Compound, Symmetry, Functional, Result, expt.
Nb2Co2GaBi, I-42d, r2SCAN, bulk over shear modulus 1.97; longitudinal sound speed 5.37 km/s; transverse sound speed 2.95 km/s; mean sound speed 3.29 km/s; Debye temperature 382 K; minimum lattice thermal conductivity 0.95 W/(m K), -
tetragonal Sc-Mg-Cu compound Sc5Mg4Cu, "P4/mmm, tetragonal", r2SCAN, density 2.91 g/cm³, -
Nb2N, P-3m1, r2SCAN, density 8.08 g/cm³; energy above competing phases 133 meV/atom; cohesive energy 6.80 eV/atom; states at Fermi level 0.40 per eV per atom, "Nb2N (β, hexagonal close-packed, P63/mmc): density = 8.32 g/cm³"
Pt9CuAl2, P4/mmm, r2SCAN, shear modulus 85.9 GPa; Young's modulus 231 GPa; Poisson ratio 0.34; density 17.7 g/cm³; hydrostatic bulk modulus 246 GPa; universal anisotropy index 0.45, -
C16H11N3PtS4, P-1, r2SCAN+rVV10, mean Bader charge (Pt) 0.53 e; mean Bader charge (C) 0.12 e; mean Bader charge (N) -1.24 e; mean Bader charge (S) 0.05 e, -
triclinic C28H29ClCuN3O4, "P1, triclinic", r2SCAN+rVV10 shifted to the HSE06 gap, refractive index at long wavelengths 1.76; electronic permittivity 3.08; refractive index at 589 nm 1.80; birefringence at long wavelengths 0.138; birefringence at 589 nm 0.155; Abbe number 24, -
tetragonal Pt-Ag-Cu compound Pt2AgCu2, "I4mm, tetragonal", EAM (force field), elastic constant C44 68.85 GPa; Poisson's ratio (Hill average) 0.356; longitudinal speed of sound in a polycrystal 3.858 km/s; transverse speed of sound in a polycrystal 1.823 km/s; elastic Debye temperature 253.3 K, -
hexagonal Ca-Cu-Al-Sn compound Ca3CuAl3Sn2, "P-62m, hexagonal", r2SCAN, volume 22.7 Å³/atom, -